DFT results

| formula | space group | case | method | result |
|---|---|---|---|---|
| Sn₃Te₂Se | Pnma | - | AMSET without the carriers' screening of phonons (r2SCAN's bands fitted to HSE06's, with spin-orbit coupling) | n-type Seebeck coefficient S (10¹⁹ cm⁻³, 900 K, AMSET) -353 μV K⁻¹; electron POP scattering rate at 900 K (undoped crystal) 109.9 per ps; ratio of POP to total scattering rate for electrons in the pristine crystal at T = 900 K 84 % |
| Zn2O(SO4) | C2/m | (20-1) surface, ending in 2 O over O and, on the other side, ending in O over 2 Zn | r2SCAN meta-GGA | mean E_surf 0.62 J/m²; energy of filled surface states above the top of the valence band 1.12 eV; directionally averaged mean tensile surface stress f 0.7 N/m |
| Ba₂Au₂Zn | C2/m | - | r2SCAN meta-GGA | a 12.15 Å; length of lattice vector b 4.571 Å; c lattice constant 12.24 Å; mass density 8.003 g cm⁻³; mean nearest-neighbor separation 2.956 Å; β angle of the conventional unit cell 116.4 degrees |
| Al₇P₄Sb₃ | R3m | - | GGA-PBEsol | ΔE_f -0.30 eV/atom |